Calculated properties

Compound	System	Theory	Remark	Defect formation enthalpy ΔH_f [eV]
beta-technetium trichloride	neutral Cl self-interstitial, 32-atom supercell, Cl-rich conditions	hybrid DFT (HSE06)	doubtful: it includes the strain energy of another functional's geometry	2.79